Computed values

## orthorhombic SiP₂ [Pbam], holes in the valence band
HSE06+SOC results
maximum PF/τ at room temperature: 8.1 ×10¹⁰ W/(m K² s)
maximum PF/τ at 600 K: 17 ×10¹⁰ W/(m K² s)
maximum PF/τ at 900 K: 27 ×10¹⁰ W/(m K² s)

## Li₃AuO₃ [P4₂/mnm], holes in the valence band
r2SCAN+SOC results
maximum PF/τ at room temperature: 6.3 ×10¹⁰ W/(m K² s)
maximum PF/τ at 600 K: 7.5 ×10¹⁰ W/(m K² s)
maximum PF/τ at 900 K: 7.7 ×10¹⁰ W/(m K² s)

## CuGaSnSe₄ [I4̄], n-type carriers
r2SCAN+SOC results
remark: The undoped crystal's own electrons and holes change the coefficient by 10 μV/K or more up to 10¹⁸ per cm³ at 900 K, and the second set's often at heavier doping and lower temperature too. Those values hang on the gap, and on giving electrons and holes the same relaxation time. r2SCAN usually makes a gap too narrow. HSE06 gives these bands a gap of 1.31 eV
maximum PF/τ at room temperature: 5.5 ×10¹⁰ W/(m K² s)
maximum PF/τ at 600 K: 18 ×10¹⁰ W/(m K² s)
maximum PF/τ at 900 K: 33 ×10¹⁰ W/(m K² s)

## LaSbF₈ [P2₁/m], n-type carriers
HSE06+SOC results
maximum PF/τ at room temperature: 4.0 ×10¹⁰ W/(m K² s)
maximum PF/τ at 600 K: 10 ×10¹⁰ W/(m K² s)
maximum PF/τ at 900 K: 16 ×10¹⁰ W/(m K² s)